Computed values

According to SCAN+rVV10, GaAlSe2 (I4/mcm) (remark: doubtful: the gap is so narrow that the bands may be inverted) has an electron band mass of 0.31 m_0. According to r2SCAN+rVV10, Na2Sr3PaS6 (C2/m) has a volume per atom of 25.1 A^3/atom. According to PBEsol+DMFT, Cs2RhF6 (P-3m1) has a maximum PM-phase persistent d-shell moment of 0.927 μB and a largest equal-time local magnetic moment of any d shell of 1.360 μB. According to r2SCAN+U, Ca2BiCrO6 (Cmc21) has a formation energy relative to the convex hull of 0.0 meV/atom, a density of 5.00 g/cm^3 and a SOC-corrected formation energy of -2.396 eV/atom. According to DFT-r2SCAN, LiErSe2 (R-3m) has a frequency-pressure slope of the highest phonon mode of 9.2 cm-1/GPa, a −d ln ω_max/d ln V of 1.63, a smallest Gruneisen parameter of phonon modes at 50 cm-1 and above of 0.96 and a bulk modulus of elasticity of 45 GPa. According to DFT-r2SCAN, Ti5VZn2 (I4/mmm) has an absorptive part of the interband relative permittivity at 3 eV of 16 and an absorptive part of the interband relative permittivity at 5 eV of 6.3. According to r2SCAN+rVV10, amorphous Sn0.59In0.41O1.795 (remark: a learned potential made the glass) has a mean Born effective charge of indium of 3.36 e, a mean Born effective charge of oxygen of -2.10 e and a mean Born effective charge of tin of 4.05 e. At the rMS-RPBEl level, a (001)-oriented TaSn surface (P213) (film 10.8 angstroms in thickness) (remark: doubtful: it includes the strain energy of another functional's geometry) shows a surface energy per unit area of 1.41 J/m². According to r2SCAN+rVV10 with HSE06 band edges, the Bi2Te2S(0001)/Zn2SiO4(21-31) interface has a valence band lineup (Bi2Te2S measured from Zn2SiO4) of 1.93 eV. According to DFT-r2SCAN, a statistically disordered mixed crystal of Y0.5Bi0.5F3 (Pnma) has a mean separation between nearest-neighbor yttrium and fluorine atoms of 2.34 angstrom and a mean separation between nearest-neighbor bismuth and fluorine atoms of 2.40 angstrom. According to r2SCAN+rVV10 with HSE06 band edges, Bi2O3(10-1) covered by Cr(111) (remark: this method failed a lab check: a barrier's change between two metals on one substrate) has an E_F − E_v at the interface of 2.29 eV. According to r2SCAN with HSE06 band edges, Si on Ga's site in GaAlF6 (R-3) (remark: further charges may be stable) has an E_ZPL (hole capture, initial charge 0) of 7.27 eV, an E_rel (h⁺ capture at q = 0) of 2.30 eV, a mean phonon energy of the q → q + 1 hole-capture transition with q = 0 of 64 meV, a S (Huang–Rhys, lower bound) for h⁺ capture at q = 0 of 36.0, a crossing-point barrier for nonradiative multiphonon hole capture by the center in charge state 0 of 2.69 eV and a PL band maximum ħω_max for radiative capture of a VBM hole in charge state 0 of 4.97 eV. According to r2SCAN+rVV10, Hf(0001) on top of CoSi(001) (remark: this method failed its lab check) has a W_sep of 4.37 J/m² and an effective work of adhesion min(W_sep, 2γ_metal) of 4.33 J/m². According to r2SCAN+rVV10, In2Te3 (indium sesquitelluride) (Cm) (remark: elastically unstable) has an elastic stiffness constant C11 of 66.0 GPa, an elastic stiffness constant C12 of 15.2 GPa, an elastic stiffness constant C13 of 12.3 GPa, an elastic stiffness constant C22 of 63.6 GPa, an elastic stiffness constant C23 of 5.7 GPa and an elastic stiffness constant C33 of 28.8 GPa. According to HSE06 with spin–orbit coupling, Sc3GaC (Pm-3m) has an intrinsic charge-carrier density (n_i, 300 K) of 8.1e+19 cm^-3, an intrinsic charge-carrier density (n_i, 600 K) of 1.2e+20 cm^-3 and an intrinsic charge-carrier density (n_i, 900 K) of 1.9e+20 cm^-3. At the DFT-r2SCAN level, Fe3Co6NiPd5 (Cm) (remark: doubtful: it includes the strain energy of another functional's geometry) shows a ΔE_f of 0.07 eV/atom. At the r2SCAN+rVV10 level, LaBr2Cl (P21/m) shows a 5d-projected electron count per La site in the occupied bands of 1.6, a 4f-projected electron count per La site in the occupied bands of 0.2, a La 4f-band center vs. VBM (occupied states) of -1.34 eV, a 4p-projected electron count per Br site in the occupied bands of 5.4, a Br 4p-band center vs. VBM (occupied states) of -1.41 eV and a 3p-projected electron count per Cl site in the occupied bands of 5.4. At the DFT-r2SCAN level, Nb2PdSn2 (I4/mmm) shows a net magnetization of 0.00 μ_B/atom. According to DFT-r2SCAN, a (101)-oriented YbRh2Ge2 surface (I4/mmm) (a half layer of Yb termination above Rh) has a scalar surface stress ½ Tr f (positive if tensile) of 0.3 N/m. According to DFT-r2SCAN, Mg4HgZnTe6 (P3m1) has an electron band mass of 0.13 m_0. At the DFT-r2SCAN level, Li3GdP2 (P-3m1) shows a formation energy relative to the convex hull of 0.0 meV/atom, a cohesive energy E_c of 3.72 eV/atom and a density of 4.05 g/cm^3. At the r2SCAN+rVV10 level, a (010)-oriented AgIn2AsTe2 surface (Cc) shows a surface energy per unit area of 0.36 J/m². According to DFT-r2SCAN, BaLaTcN4 (P21/m) has an E(VB) − E(VB−1) of 0.00 eV. According to DFT-r2SCAN, La3BeCrS7 (P63) (at 300 K) has a κ_L along a of 1.9 W m⁻¹ K⁻¹, a b-axis lattice thermal conductivity of 1.9 W m⁻¹ K⁻¹ and a κ_lat (c axis) of 3.6 W m⁻¹ K⁻¹.